First-principles data

Compound; Space group; Case; Functional; Result
Nb₄NiGe(3 1 0) surface; #97; non-spin-polarized; DFT-r2SCAN; E_surf 2.57 J m⁻²
TiGeSe₄; #36; -; r2SCAN+rVV10; "monolayer thickness t (top to bottom atomic plane) 6.66 Å; bulk interlayer spacing 7.49 Å; d_min (interlayer, atom to atom) 3.59 Å"